compound; space group; system; functional; remark; result
YAlO2S; P4mm; -; HSE06 hybrid DFT; -; "computed widest gap near the Fermi level 4.669 eV; computed gap between filled and empty levels 4.669 eV"
AlFePtRu; F4̄3m; -; r2SCAN meta-GGA; -; net magnetic moment 1.14 μB per atom
Cu₂Ga₂SeTe₃; C2; -; r2SCAN+rVV10 and r2SCAN; -; "electron Frohlich coupling 0.087; electron polaron binding 2.3 meV; electron polaron mass 0.080 m_e; hole Frohlich coupling 0.178; hole polaron binding 4.7 meV; mean longitudinal polar phonon 26 meV"
WIr3Co2; C2/m; -2.25% uniaxial strain along [001], other dimensions held; DFT (PBEsol); doubtful; net magnetic moment 0.33 μB per atom
CoPPd₅; P4/mmm; -; r2SCAN meta-GGA; -; "states at the Fermi level per eV per atom of its element (Co 3d) 0.27; states at the Fermi level per eV per atom of its element (Pd 4d) 0.17; states at the Fermi level per eV per atom of its element (P 3p) 0.30"
(023) Ge₂Pd₁₃ surface; P1̄; Ge2Pd13 termination above Ge2Pd13; r2SCAN meta-GGA; -; surface energy 1.39 J/m²
NiPt/SiO₂ interface; -; -; r2SCAN with HSE06 band edges; "a learned potential made the glass; doubtful"; hole barrier 4.49 eV
NiO₁₆P₄Sn₃; Pm; -; r2SCAN+U; -; "electrons per atom (filled shells, P 3p) 1.1; band centre from the valence band top (filled shells, P 3p) -7.32 eV; electrons per atom (filled shells, O 2p) 5.0; band centre from the valence band top (filled shells, O 2p) -5.16 eV"
F₆PaRb; Cmme; -; r2SCAN+rVV10; -; "hole mass (along b) 4.0 m_e; hole mass (along a) 7.7 m_e; hole mass (along c) 25 m_e"
Fe₂LiNi₃Sb₃; Imm2; double counting: fixed, bands: r2scan, kelvin: 600; r2SCAN+DMFT at 600 K with a fixed double counting; -; "magnetic ions' share of the states at the poorer edge of the gap by DMFT, taken as 0 if there is no gap or a wide band sets it 0.00 %; mean lasting moment of the Fe atoms by DMFT 2.58 μB"
Al₂₃B₅₀; P1̄; -; r2SCAN meta-GGA; -; "shear modulus 125 GPa; Young's modulus 308 GPa"
beta-indium monoselenide; -; -; r2SCAN with spin–orbit coupling; The undoped crystal's own electrons and holes change the coefficient by 10 μV/K or more up to 10¹⁸ per cm³ at 900 K, and the second set's often at heavier doping and lower temperature too. Those values hang on the gap, and on giving electrons and holes the same relaxation time. r2SCAN usually makes a gap too narrow. HSE06 gives these bands a gap of 1.18 eV; "undoped conductivity over relaxation time (600 K) 0.00074 ×10¹⁸ per Ω m s; undoped conductivity over relaxation time (900 K) 0.021 ×10¹⁸ per Ω m s"
AgAl₄Cu₈; Pmm2; -; r2SCAN meta-GGA; -; "interband ε2 (0.5 eV) 106; interband ε2 (0.75 eV) 65; interband ε2 (1 eV) 39; interband ε2 (1.25 eV) 30; interband ε2 (1.5 eV) 29; interband ε2 (2 eV) 18"
As₂TeZr; Pm; -; r2SCAN+rVV10; elastically unstable; "elastic constant (C11) 135 GPa; elastic constant (C12) 49.7 GPa; elastic constant (C13) 5.6 GPa; elastic constant (C22) 156 GPa; elastic constant (C23) 6.3 GPa; elastic constant (C33) 39.8 GPa"
Mg2SnSiAs4; I-4; -; r2SCAN meta-GGA; -; "powder d 67.5 pm/V; largest d with pump and harmonic polarised alike 92.2 pm/V; Miller ratio 0.123 pm/V"
lead arsenite; P2₁/c; Ge substituting for As; r2SCAN+rVV10, against HSE06's band edges; -; "defect's deepest level, from the nearer band edge 1.23 eV; defect's donor level, below the conduction-band bottom 3.25 eV; dopant acceptor level above the valence-band top 1.23 eV"